First-principles data

r2SCAN+U, harmonic, at constant volume run on LiNbO3-type zinc metatitanate (ZnTiO3) [R3c, rhombohedral], element: Zn finished: harmonic lattice specific heat at T = 298 K at the r²SCAN+U level = 96.0 J/(mol K)
r2SCAN run on ScNiIrSn [F4̄3m, cubic] finished: E_hull = 71 meV atom⁻¹, cohesive energy E_c = 5.38 eV/atom, D(E_F) = 0.45 per eV per atom, γ_band = 4.28 mJ/(mol K²), crystallographic density D_x = 10.75 g/cm^3, heat of formation with spin-orbit effects included = -0.600 eV/atom
r2SCAN run on Hf₂Ti₃Fe₂ [C2/m, monoclinic] finished: E_hull = 99 meV atom⁻¹, cohesive energy E_c = 5.19 eV/atom, D(E_F) = 0.99 per eV per atom, γ_band = 16.31 mJ/(mol K²), crystallographic density D_x = 8.74 g/cm^3, heat of formation with spin-orbit effects included = -0.040 eV/atom
r2SCAN+rVV10 run on ordered SrSe₀.₂S₀.₈ [C2/m, monoclinic] finished: molar heat capacity at constant volume at 50 K = 15.2 J/(mol K), molar heat capacity at constant volume at 100 K = 33.4 J/(mol K), molar heat capacity at constant volume at 200 K = 44.6 J/(mol K), molar heat capacity at constant volume at 298 K = 47.4 J/(mol K), molar heat capacity at constant volume at 600 K = 49.2 J/(mol K), molar heat capacity at constant volume at 1000 K = 49.6 J/(mol K)